DFT results

- Ga1 Ni1 Zr4 (100) (space group I422, no. 97), 13.3 Å film: DFT (r2SCAN) surface energy per unit area 1.97 J/m2
- Cd1 Mg1 Se2 (100) (space group Pna21, no. 33): r²SCAN+rVV10 surface energy per unit area 0.51 J/m2
- LiHgBi (space group Pnma), (410) surface: r²SCAN+D4 surface energy per unit area 0.45 J/m2
- orthorhombic Sb2Se3 (space group Pnma), (101) surface, ending in Se over Se: r²SCAN+rVV10 surface energy per unit area 0.21 J/m2
- Cd1 Hg3 S2 Te2 (11-20) (space group R3m, no. 160), 4.4 Å film: hybrid DFT (HSE06) (remark: doubtful: it includes the strain energy of another functional's geometry) surface energy per unit area 0.08 J/m2
- Ir1 Mg2 Zn2 (001) (space group C2/c, no. 15), 13.2 Å film: rMS-RPBEl (remark: doubtful: it includes the strain energy of another functional's geometry) surface energy per unit area 1.19 J/m2
- Ba1 Ge2 Ir1 Ru1 (100) (space group I-4m2, no. 119), 12.8 Å film: PET-OMat-S (machine-learned potential) surface energy per unit area 1.19 J/m2
- Ag1 Al1 Cd2 Te4 (101) (space group I-42m, no. 121): r²SCAN+rVV10 surface energy per unit area 0.44 J/m2
- Ir3 O8 Ti1 (010) (space group Immm, no. 71): DFT (r2SCAN) surface energy per unit area 1.47 J/m2
- Ag1 Cl3 Ga1 Hg2 S1 (001) (space group P-1, no. 2): DFT (r2SCAN) surface energy per unit area 0.08 J/m2
- Co5 Ir2 (112) (space group C2/m, no. 12): DFT (r2SCAN) surface energy per unit area 2.20 J/m2
- Ta2 W3 Zn1 (001) (space group P4/nmm, no. 129): DFT (r2SCAN) surface energy per unit area 0.84 J/m2
- Ba4 Bi3 K1 Sr3 Te3 (3-2-12) (space group R3, no. 146): r²SCAN+rVV10 (remark: may be polar) surface energy per unit area 0.61 J/m2
- Ac2S3 (space group R-3c), (10-14) surface: DFT (r2SCAN) (remark: perhaps lowered by a distortion) surface energy per unit area 0.57 J/m2
- Sc3Nb2Fe8Zn2 (space group I-4), (310) surface: DFT (r2SCAN) surface energy per unit area 2.15 J/m2
- Ga1 Hf2 (110) (space group I4/mcm, no. 140): DFT (r2SCAN) surface energy per unit area 2.22 J/m2
- As1 Au1 Eu1 (11-20) (space group P63/mmc, no. 194), 6.6 Å film: HISS (remark: doubtful: it includes the strain energy of another functional's geometry) surface energy per unit area 0.95 J/m2
- In1 La2 Pd6 (10-11) (space group P-3m1, no. 164), 7.7 Å film: PET-MAD-S 1.6 (machine-learned potential) surface energy per unit area 1.04 J/m2
- Mn5Sc2S8 (space group I-4m2), (112) surface: DFT (r2SCAN) surface energy per unit area 0.58 J/m2
- Au2 K2 Pd1 (041) (space group Cmce, no. 64): r²SCAN+rVV10 surface energy per unit area 0.53 J/m2
- zinc-blende MnTe (331): DFT (r2SCAN) (remark: may be polar) surface energy per unit area 0.48 J/m2
- In3 Mn1 Ti4 (310) (space group P4/mmm, no. 123): DFT (r2SCAN) surface energy per unit area 1.58 J/m2
- Ag1 Bi7 Cl8 O8 (102) (space group P4mm, no. 99): r²SCAN+rVV10 surface energy per unit area 0.50 J/m2
- ZrTi2 (space group P6/mmm), (21-30) surface: DFT (r2SCAN) surface energy per unit area 2.05 J/m2
- Y12Cu5Sb (space group Immm), (100) surface: DFT (r2SCAN) surface energy per unit area 1.12 J/m2
- Cr1 Mn1 Zr1 (12-1) (space group Pm, no. 6): DFT (r2SCAN) surface energy per unit area 2.07 J/m2
- Hf1 Mn2 Nb1 (110) (space group P4/mmm, no. 123), 8.7 Å film: DFT (LDA) (remark: doubtful: it includes the strain energy of another functional's geometry) surface energy per unit area 2.81 J/m2
- Li6 Mn2 N2 O1 S1 (010) (space group Pc, no. 7): DFT (r2SCAN) surface energy per unit area 0.86 J/m2
- NiAs-type TiAs (space group P63/mmc), (10-11) surface: DFT (r2SCAN) surface energy per unit area 1.52 J/m2
- Ga1 Re1 Si1 (110) (space group P4/nmm, no. 129), 6.7 Å film: WC (remark: doubtful: it includes the strain energy of another functional's geometry) surface energy per unit area 2.15 J/m2
- AlB2-type NbB2 (11-22): DFT (LDA) surface energy per unit area 2.53 J/m2
- Al11 Cu4 Mn13 Te32 (001) (space group P-4, no. 81): r²SCAN+rVV10 surface energy per unit area 0.75 J/m2